Formula & Space group & Functional & Remark & Result \\
\hline
Fe$_3$Hf$_4$Mn & P4/mmm & HSE06 hybrid DFT & - & volume of the unit cell 124.5 Å³; number of atoms in the cell 8 \\
Br$_2$ClCuLi$_2$ & P3m1 & DFT-LDA & - & volume of the unit cell 105.1 Å³; number of formula units Z 1 \\
BCCoSc & Pmm2 & MACE-MPA-0 (machine-learned potential) & - & volume of the unit cell (24 atoms) 264.4 Å³ \\
Ti2S3Se & Pm & rev-vdW-DF2 & - & volume of the unit cell (6 atoms) 116.8 Å³ \\
AgMo & P4/nmm & GGA-PBE & - & volume of the unit cell (4 atoms) 68.87 Å³ \\
At$_2$Ca$_3$I$_4$ & P$\bar{1}$ & PET-MAD-S 1.6+D3(BJ) (machine-learned potential) & - & volume of the unit cell 370.5 Å³; number of formula units Z 1 \\
C$_{10}$H$_4$F$_2$O$_2$S & Pnma & rVV10 & - & volume of the unit cell (Z = 4) 837.9 Å³ \\
GeH$_2$MgO$_4$ & P2$_1$ & HSE06+D3 & - & volume of the unit cell 123.2 Å³; number of atoms in the cell 16; volume per atom 7.700 Å³ \\
As$_2$K$_2$Se$_6$Sn & P$\bar{3}$ & r²SCAN+rVV10 & - & volume of the unit cell 315.6 Å³; number of atoms in the cell 11; volume per atom 28.69 Å³ \\
K2NaLiSe2 & P-4m2 & PET-OMat-S (machine-learned potential) & - & volume of the unit cell (6 atoms) 165.3 Å³ \\
LaScZn2 & P4/mmm & PET-OMat-S (machine-learned potential) & - & volume of the unit cell (Z = 1) 89.93 Å³ \\
Fe$_2$Ga$_4$Ti & I4/mmm & r2SCAN meta-GGA & - & volume of the unit cell (14 atoms) 220.2 Å³; volume per atom 15.73 Å³ \\
CoGe$_3$Pd$_2$Ti$_3$ & Amm2 & GGA-PBEsol & - & volume of the unit cell 262.6 Å³; number of formula units Z 2 \\
Al$_3$AsPSb & Imm2 & BLYP & - & volume of the unit cell 307.7 Å³; number of atoms in the cell 12; volume per atom 25.64 Å³ \\
Na$_2$O$_6$SnTe & R3 & GGA-PBEsol & - & volume of the unit cell (hexagonal axes, Z = 3) 395.8 Å³ \\
AcBa$_8$O$_{27}$Ta$_6$Zn$_3$ & P$\bar{3}$1m & r2SCAN meta-GGA & - & volume of the unit cell (Z = 1) 617.0 Å³; volume per atom 13.71 Å³ \\
AlCaLa & P6$_3$/mmc & r2SCAN meta-GGA & - & volume of the unit cell 181.3 Å³; number of formula units Z 2 \\
Nowotny–Juza CdLiP & - & GGA-PBEsol & - & volume of the unit cell (Z = 4) 219.7 Å³ \\
AlY$_2$ & Pnma & GGA-PBEsol & - & volume of the unit cell 307.8 Å³; number of formula units Z 4 \\
Sr3WSe6 & C2/m & GGA-PBEsol & - & volume of the unit cell 561.4 Å³; number of formula units Z 2; volume per atom 28.07 Å³ \\
Ru$_3$Zn & P2$_1$/m & r2SCAN meta-GGA & - & volume of the unit cell (8 atoms) 108.5 Å³ \\
Mg$_6$O$_8$Ti & Fm$\bar{3}$m & HSE06 hybrid DFT & - & volume of the unit cell (60 atoms) 597.6 Å³ \\
Ir$_2$La$_2$Si & C2/c & DFT-LDA & - & volume of the unit cell (Z = 4) 411.8 Å³; volume per atom 20.59 Å³ \\
GaIn$_3$Se$_2$Y$_4$ & Pm & r2SCAN meta-GGA & - & volume of the unit cell 251.0 Å³; number of formula units Z 1; volume per atom 25.10 Å³ \\
PuNi5H6 & P3m1 & r2SCAN meta-GGA & - & volume of the unit cell (12 atoms) 97.80 Å³ \\
In$_2$N$_3$Sc & Immm & r2SCAN meta-GGA & - & volume of the unit cell (Z = 2) 147.6 Å³ \\
CdSnSeTe & Amm2 & DFT-LDA & - & volume of the unit cell (8 atoms) 210.4 Å³ \\
As$_2$HfLi$_2$ & P$\bar{3}$m1 & r²SCAN+rVV10 & - & volume of the unit cell (5 atoms) 90.75 Å³ \\
Ta2Cu2C & R-3m & SevenNet-l3i5 (machine-learned potential) & - & volume of the unit cell (hexagonal axes, Z = 3) 209.1 Å³ \\
La2AgZn & P4/mmm & PET-OMat-S (machine-learned potential) & - & volume of the unit cell (Z = 1) 109.2 Å³ \\
F & R-3m & HSE06+D3 & doubtful: two programs disagree under rVV10 & volume of the unit cell (hexagonal axes) 94.80 Å³; number of atoms in the cell 6 \\
Ca$_2$MgMnSe$_4$ & P2/m & r2SCAN meta-GGA & - & volume of the unit cell 185.0 Å³; number of formula units Z 1; volume per atom 23.12 Å³ \\